r2SCAN+rVV10 run on Hg2O (C2/c) finished: volume of the conventional unit cell = 228.0 Å³, number of atoms in the cell = 12
DFT (r2SCAN) run on CsIrTaO6 (Imma) finished: volume of the conventional unit cell = 553.0 Å³, number of formula units Z = 4
DFT (PBE) run on Ga3Y2 (Fdd2) finished: volume of the conventional unit cell (40 atoms) = 868.4 Å³, volume per atom = 21.71 Å³
hybrid DFT (HSE06) run on Zn4Mg2SeS4Te (P3) finished: volume of the conventional unit cell = 273.6 Å³, number of formula units Z = 1
DFT (r2SCAN) run on AlPmH6 (R-3m) finished: volume of the conventional unit cell (hexagonal axes, 24 atoms) = 217.0 Å³, volume per atom = 9.040 Å³
PET-MAD-S 1.6 (machine-learned potential) run on SrBPF10 (P-62m) finished: volume of the conventional unit cell = 512.4 Å³, number of formula units Z = 3
DFT (PBEsol) run on TiTa3Zr4Ge4 (I-42m) finished: volume of the conventional unit cell (Z = 2) = 433.4 Å³
r2SCAN+SOC run on Ga3Ag2Ca (P6/mmm) finished: volume of the conventional unit cell (Z = 1) = 114.8 Å³
r2SCAN+rVV10 run on ReF6 (C2/c) finished: volume of the conventional unit cell = 373.0 Å³, number of formula units Z = 4
DFT (PBEsol) run on Rh2CoRuAl4 (R-3m) finished: volume of the conventional unit cell (hexagonal axes, Z = 3) = 304.4 Å³, volume per atom = 12.68 Å³
optB88-vdW run on RaNa4P2 (R-3m) finished: volume of the conventional unit cell (hexagonal axes) = 548.0 Å³, number of formula units Z = 3, volume per atom = 26.09 Å³
r2SCAN+SOC run on ZnSrSi3 (I4mm) finished: volume of the conventional unit cell (10 atoms) = 193.2 Å³, volume per atom = 19.32 Å³